Calculations on Y2MgPd in P4/mmm, No. 123 with DFT (r2SCAN) yield a bulk modulus of 59 GPa.

With r²SCAN+rVV10, we obtain for glassy Ge0.3Se0.3As0.28Si0.12 (remark: a learned potential made the glass; this method failed its lab check; its conductivities tend to be low) a thermal conductivity at 100 K from Allen-Feldman theory of 0.174 W m⁻¹ K⁻¹, a thermal conductivity at 150 K from Allen-Feldman theory of 0.187 W m⁻¹ K⁻¹, a thermal conductivity at 200 K from Allen-Feldman theory of 0.193 W m⁻¹ K⁻¹, a thermal conductivity at 250 K from Allen-Feldman theory of 0.196 W m⁻¹ K⁻¹, a thermal conductivity at 400 K from Allen-Feldman theory of 0.199 W m⁻¹ K⁻¹ and a thermal conductivity at 500 K from Allen-Feldman theory of 0.200 W m⁻¹ K⁻¹.

With DFT (r2SCAN), we obtain for YMoN3 in C2/c (at 300 K) a κ_ph ∥ a of 5.2 W m⁻¹ K⁻¹, a lattice thermal conductivity along the b axis of 4.2 W m⁻¹ K⁻¹ and a c-axis lattice thermal conductivity of 8.3 W m⁻¹ K⁻¹.

With DFT (r2SCAN), we obtain for TaAlB4 in P6/mmm, No. 191 a CIELAB lightness L* of 77, a CIELAB red-green coordinate a* of 0.00, a colour coordinate b* of 0.00 and a chroma in the CIE L*a*b* colour space of 0.00.